## CoCr₂Se₃S (space group #8)
r2SCAN meta-GGA results
constant-volume heat capacity (Cv, 50 K): 39.2 J/(mol K)
constant-volume heat capacity (Cv, 100 K): 100.1 J/(mol K)
constant-volume heat capacity (Cv, 200 K): 147.7 J/(mol K)
constant-volume heat capacity (Cv, 298 K): 161.7 J/(mol K)
constant-volume heat capacity (Cv, 600 K): 171.5 J/(mol K)
constant-volume heat capacity (Cv, 1000 K): 173.6 J/(mol K)

## PdPt₄S₈ (space group #166)
r2SCAN meta-GGA results
constant-volume heat capacity (Cv, 50 K): 72 J/(mol K)
constant-volume heat capacity (Cv, 100 K): 159 J/(mol K)
constant-volume heat capacity (Cv, 200 K): 257 J/(mol K)
constant-volume heat capacity (Cv, 298 K): 290 J/(mol K)
constant-volume heat capacity (Cv, 600 K): 315 J/(mol K)
constant-volume heat capacity (Cv, 1000 K): 321 J/(mol K)

## La₆Pd₁₃Zn₄ (space group #229)
r2SCAN meta-GGA results
constant-volume heat capacity (Cv, 50 K): 278 J/(mol K)
constant-volume heat capacity (Cv, 100 K): 460 J/(mol K)
constant-volume heat capacity (Cv, 200 K): 540 J/(mol K)
constant-volume heat capacity (Cv, 298 K): 559 J/(mol K)
constant-volume heat capacity (Cv, 600 K): 570 J/(mol K)
constant-volume heat capacity (Cv, 1000 K): 573 J/(mol K)

## terbium formate (Tb(HCO₂)₃) (space group #160)
r2SCAN meta-GGA results
constant-volume heat capacity (Cv, 50 K): 30 J/(mol K)
constant-volume heat capacity (Cv, 100 K): 87 J/(mol K)
constant-volume heat capacity (Cv, 200 K): 146 J/(mol K)
constant-volume heat capacity (Cv, 298 K): 173 J/(mol K)
constant-volume heat capacity (Cv, 600 K): 233 J/(mol K)
constant-volume heat capacity (Cv, 1000 K): 274 J/(mol K)

## magnesium indium telluride (MgIn₂Te₄) (space group #166)
r2SCAN+rVV10 results
constant-volume heat capacity (Cv, 50 K): 85.4 J/(mol K)
constant-volume heat capacity (Cv, 100 K): 135.1 J/(mol K)
constant-volume heat capacity (Cv, 200 K): 162.4 J/(mol K)
constant-volume heat capacity (Cv, 298 K): 168.7 J/(mol K)
constant-volume heat capacity (Cv, 600 K): 172.9 J/(mol K)
constant-volume heat capacity (Cv, 1000 K): 174.3 J/(mol K)

## alpha-quartz-type gallium arsenate (GaAsO4)
r2SCAN meta-GGA results
constant-volume heat capacity (Cv, 50 K): 21.6 J/(mol K)
constant-volume heat capacity (Cv, 100 K): 48.0 J/(mol K)
constant-volume heat capacity (Cv, 200 K): 84.0 J/(mol K)
constant-volume heat capacity (Cv, 298 K): 105.6 J/(mol K)
constant-volume heat capacity (Cv, 600 K): 133.8 J/(mol K)
constant-volume heat capacity (Cv, 1000 K): 143.4 J/(mol K)
lab value: heat capacity = 118.26 J/(mol K) (298 K)

## Zr₅Pb₃Se (space group #193)
r2SCAN meta-GGA results
constant-volume heat capacity (Cv, 50 K): 85.5 J/(mol K)
constant-volume heat capacity (Cv, 100 K): 163.8 J/(mol K)
constant-volume heat capacity (Cv, 200 K): 206.1 J/(mol K)
constant-volume heat capacity (Cv, 298 K): 216.0 J/(mol K)
constant-volume heat capacity (Cv, 600 K): 222.3 J/(mol K)
constant-volume heat capacity (Cv, 1000 K): 224.1 J/(mol K)

## LaBiO₂Te (space group #107)
r2SCAN meta-GGA results
constant-volume heat capacity (Cv, 50 K): 43.0 J/(mol K)
constant-volume heat capacity (Cv, 100 K): 72.5 J/(mol K)
constant-volume heat capacity (Cv, 200 K): 101.5 J/(mol K)
constant-volume heat capacity (Cv, 298 K): 112.5 J/(mol K)
constant-volume heat capacity (Cv, 600 K): 121.5 J/(mol K)
constant-volume heat capacity (Cv, 1000 K): 123.5 J/(mol K)

## LaRhO3 (space group Pnma)
r2SCAN meta-GGA results
constant-volume heat capacity (Cv, 50 K): 17.0 J/(mol K)
constant-volume heat capacity (Cv, 100 K): 44.5 J/(mol K)
constant-volume heat capacity (Cv, 200 K): 81.5 J/(mol K)
constant-volume heat capacity (Cv, 298 K): 100.0 J/(mol K)
constant-volume heat capacity (Cv, 600 K): 117.5 J/(mol K)
constant-volume heat capacity (Cv, 1000 K): 122.0 J/(mol K)

## Co₂GaAl (space group #225)
r2SCAN meta-GGA results
constant-volume heat capacity (Cv, 50 K): 10.4 J/(mol K)
constant-volume heat capacity (Cv, 100 K): 43.2 J/(mol K)
constant-volume heat capacity (Cv, 200 K): 77.6 J/(mol K)
constant-volume heat capacity (Cv, 298 K): 88.8 J/(mol K)
constant-volume heat capacity (Cv, 600 K): 96.8 J/(mol K)
constant-volume heat capacity (Cv, 1000 K): 98.8 J/(mol K)

## Ba₂TmCu₃O₆ (space group #123)
r2SCAN meta-GGA results
constant-volume heat capacity (Cv, 50 K): 65 J/(mol K)
constant-volume heat capacity (Cv, 100 K): 140 J/(mol K)
constant-volume heat capacity (Cv, 200 K): 220 J/(mol K)
constant-volume heat capacity (Cv, 298 K): 254 J/(mol K)
constant-volume heat capacity (Cv, 600 K): 286 J/(mol K)
constant-volume heat capacity (Cv, 1000 K): 294 J/(mol K)

## tellurium tetrafluoride (TeF₄) (space group #19)
r2SCAN+rVV10 results
constant-volume heat capacity (Cv, 50 K): 29.0 J/(mol K)
constant-volume heat capacity (Cv, 100 K): 57.0 J/(mol K)
constant-volume heat capacity (Cv, 200 K): 89.0 J/(mol K)
constant-volume heat capacity (Cv, 298 K): 104.0 J/(mol K)
constant-volume heat capacity (Cv, 600 K): 118.5 J/(mol K)
constant-volume heat capacity (Cv, 1000 K): 122.5 J/(mol K)

## Sr₂InF₇ (space group #14)
r2SCAN meta-GGA results
constant-volume heat capacity (Cv, 50 K): 44 J/(mol K)
constant-volume heat capacity (Cv, 100 K): 115 J/(mol K)
constant-volume heat capacity (Cv, 200 K): 192 J/(mol K)
constant-volume heat capacity (Cv, 298 K): 219 J/(mol K)
constant-volume heat capacity (Cv, 600 K): 241 J/(mol K)
constant-volume heat capacity (Cv, 1000 K): 246 J/(mol K)

## Ba₂MgSe₃ (space group #62)
r2SCAN+rVV10 results
constant-volume heat capacity (Cv, 50 K): 66.0 J/(mol K)
constant-volume heat capacity (Cv, 100 K): 111.0 J/(mol K)
constant-volume heat capacity (Cv, 200 K): 136.8 J/(mol K)
constant-volume heat capacity (Cv, 298 K): 143.4 J/(mol K)
constant-volume heat capacity (Cv, 600 K): 148.2 J/(mol K)
constant-volume heat capacity (Cv, 1000 K): 148.8 J/(mol K)

## bismuth telluride (Bi₂Te₃) (space group #164)
r2SCAN+rVV10 results
constant-volume heat capacity (Cv, 50 K): 80.0 J/(mol K)
constant-volume heat capacity (Cv, 100 K): 110.0 J/(mol K)
constant-volume heat capacity (Cv, 200 K): 120.5 J/(mol K)
constant-volume heat capacity (Cv, 298 K): 123.0 J/(mol K)
constant-volume heat capacity (Cv, 600 K): 124.5 J/(mol K)
constant-volume heat capacity (Cv, 1000 K): 124.5 J/(mol K)
lab value: Bi2Te3 (R-3m): heat capacity = 124.5 J/(mol K) (298 K)

## Mn₂NbSe₆ (space group #12)
r2SCAN+rVV10 results
constant-volume heat capacity (Cv, 50 K): 76.5 J/(mol K)
constant-volume heat capacity (Cv, 100 K): 152.1 J/(mol K)
constant-volume heat capacity (Cv, 200 K): 200.7 J/(mol K)
constant-volume heat capacity (Cv, 298 K): 213.3 J/(mol K)
constant-volume heat capacity (Cv, 600 K): 221.4 J/(mol K)
constant-volume heat capacity (Cv, 1000 K): 223.2 J/(mol K)

## AuGaSe₂ (space group #9)
r2SCAN+rVV10 results
constant-volume heat capacity (Cv, 50 K): 42.0 J/(mol K)
constant-volume heat capacity (Cv, 100 K): 69.6 J/(mol K)
constant-volume heat capacity (Cv, 200 K): 89.6 J/(mol K)
constant-volume heat capacity (Cv, 298 K): 94.8 J/(mol K)
constant-volume heat capacity (Cv, 600 K): 98.4 J/(mol K)
constant-volume heat capacity (Cv, 1000 K): 99.2 J/(mol K)

## manganese phosphorus triselenide (MnPSe₃) (space group #148)
r2SCAN+rVV10 results
constant-volume heat capacity (Cv, 50 K): 42.0 J/(mol K)
constant-volume heat capacity (Cv, 100 K): 78.5 J/(mol K)
constant-volume heat capacity (Cv, 200 K): 104.5 J/(mol K)
constant-volume heat capacity (Cv, 298 K): 114.0 J/(mol K)
constant-volume heat capacity (Cv, 600 K): 121.5 J/(mol K)
constant-volume heat capacity (Cv, 1000 K): 123.5 J/(mol K)

## AuIn₅Se₈ (space group #216)
r2SCAN+rVV10 results
constant-volume heat capacity (Cv, 50 K): 150 J/(mol K)
constant-volume heat capacity (Cv, 100 K): 262 J/(mol K)
constant-volume heat capacity (Cv, 200 K): 322 J/(mol K)
constant-volume heat capacity (Cv, 298 K): 336 J/(mol K)
constant-volume heat capacity (Cv, 600 K): 346 J/(mol K)
constant-volume heat capacity (Cv, 1000 K): 349 J/(mol K)

## Ho₂Cu(SO₄)₂(TeO₃)₂ (space group #2)
r2SCAN meta-GGA results
constant-volume heat capacity (Cv, 50 K): 76 J/(mol K)
constant-volume heat capacity (Cv, 100 K): 178 J/(mol K)
constant-volume heat capacity (Cv, 200 K): 298 J/(mol K)
constant-volume heat capacity (Cv, 298 K): 370 J/(mol K)
constant-volume heat capacity (Cv, 600 K): 466 J/(mol K)
constant-volume heat capacity (Cv, 1000 K): 500 J/(mol K)

## cubanite (CuFe₂S₃)
r2SCAN meta-GGA results
constant-volume heat capacity (Cv, 50 K): 36.0 J/(mol K)
constant-volume heat capacity (Cv, 100 K): 75.6 J/(mol K)
constant-volume heat capacity (Cv, 200 K): 118.8 J/(mol K)
constant-volume heat capacity (Cv, 298 K): 133.8 J/(mol K)
constant-volume heat capacity (Cv, 600 K): 145.2 J/(mol K)
constant-volume heat capacity (Cv, 1000 K): 148.2 J/(mol K)

## kyawthuite (BiSbO4) (space group C2/c)
r2SCAN meta-GGA results
constant-volume heat capacity (Cv, 50 K): 22.8 J/(mol K)
constant-volume heat capacity (Cv, 100 K): 50.4 J/(mol K)
constant-volume heat capacity (Cv, 200 K): 93.0 J/(mol K)
constant-volume heat capacity (Cv, 298 K): 116.4 J/(mol K)
constant-volume heat capacity (Cv, 600 K): 139.2 J/(mol K)
constant-volume heat capacity (Cv, 1000 K): 145.8 J/(mol K)

## Mn₂VO₆ (space group #136)
r2SCAN+U results
constant-volume heat capacity (Cv, 50 K): 7.2 J/(mol K)
constant-volume heat capacity (Cv, 100 K): 42.3 J/(mol K)
constant-volume heat capacity (Cv, 200 K): 115.2 J/(mol K)
constant-volume heat capacity (Cv, 298 K): 159.3 J/(mol K)
constant-volume heat capacity (Cv, 600 K): 204.3 J/(mol K)
constant-volume heat capacity (Cv, 1000 K): 216.9 J/(mol K)

## KNaSmTaO₅ (space group #129)
r2SCAN meta-GGA results
constant-volume heat capacity (Cv, 50 K): 40.5 J/(mol K)
constant-volume heat capacity (Cv, 100 K): 92.7 J/(mol K)
constant-volume heat capacity (Cv, 200 K): 152.1 J/(mol K)
constant-volume heat capacity (Cv, 298 K): 180.9 J/(mol K)
constant-volume heat capacity (Cv, 600 K): 210.6 J/(mol K)
constant-volume heat capacity (Cv, 1000 K): 219.6 J/(mol K)